DFT results

trigonal cobalt(II) fluorosulfate (#147)
functional: r2SCAN+U+rVV10
F_vib including zero-point energy at 50 K: 92 meV atom⁻¹
F_vib including zero-point energy at 100 K: 91 meV atom⁻¹
F_vib including zero-point energy at 200 K: 81 meV atom⁻¹
F_vib including zero-point energy at 298 K: 65 meV atom⁻¹
F_vib including zero-point energy at 600 K: -16 meV atom⁻¹
F_vib including zero-point energy at 1000 K: -174 meV atom⁻¹

Y2Cu2O5 (Pna21)
functional: DFT (r2SCAN)
F_vib including zero-point energy at 50 K: 58 meV atom⁻¹
F_vib including zero-point energy at 100 K: 57 meV atom⁻¹
F_vib including zero-point energy at 200 K: 47 meV atom⁻¹
F_vib including zero-point energy at 298 K: 29 meV atom⁻¹
F_vib including zero-point energy at 600 K: -64 meV atom⁻¹
F_vib including zero-point energy at 1000 K: -244 meV atom⁻¹